First-principles data

formula	symmetry	case	method	result	lab value
Sr₄Sn₃O₁₀	I4/mmm	-	r²SCAN	r2SCAN band gap without spin-orbit coupling 2.67 eV	-
PbPtO2	Imma	-	r2SCAN shifted to the HSE06 gap+SOC	n∞ 3.08; high-frequency dielectric constant 9.47; real part of the complex refractive index at 589 nm 3.41; double refraction at long wavelengths 0.090; double refraction for 589 nm light 0.598; optical absorption edge at 1 μm⁻¹ (direct transitions only) 0.81 eV	-
B2 LuIr	-	-	optB86b-vdW	formation enthalpy -0.93 eV/atom	formation enthalpy -171 kJ/mol (298 K, high temperature calorimetry)
Cu2NiIrO6	R3	-	r2SCAN+U	atomic volume 10.0 Å^3/atom	-
La6AsTe3S2	C2/m	-	r2SCAN+rVV10	bulk modulus B0 69 GPa	-
CaSc2O4	Pnma	holes	r2SCAN+SOC	absolute Seebeck coefficient S(T = 900 K) at doping level N = 1e+18 cm⁻³ 791 μV/K; absolute Seebeck coefficient S(T = 900 K) at doping level N = 1e+19 cm⁻³ 593 μV/K; absolute Seebeck coefficient S(T = 900 K) at doping level N = 1e+20 cm⁻³ 396 μV/K; absolute Seebeck coefficient S(T = 900 K) at doping level N = 1e+21 cm⁻³ 207 μV/K	-
NbMn4Ga	F-43m	-	r²SCAN	electron occupation of the 4d subshell per niobium atom 4.4; normalized first moment of the occupied Nb 4d projected density of states about EF -2.42 eV; electron occupation of the 3d subshell per manganese atom 5.8; normalized first moment of the occupied Mn 3d projected density of states about EF -2.40 eV; electron occupation of the 4s subshell per gallium atom 1.2; normalized first moment of the occupied Ga 4s projected density of states about EF -7.55 eV	-
TiTa(PO₄)₃	R3c	-	r2SCAN shifted to the HSE06 gap	optical absorption edge at 1 μm⁻¹ (direct transitions only) 4.84 eV; calculated offset of the absorption onset above the band gap 0.10 eV; optical absorption edge at 10 μm⁻¹ (direct transitions only) 5.03 eV; α_dir(589 nm) 0.00 per μm; ideal solar cell efficiency η (thickness L = 0.5 μm, direct absorption) 0.0 %	-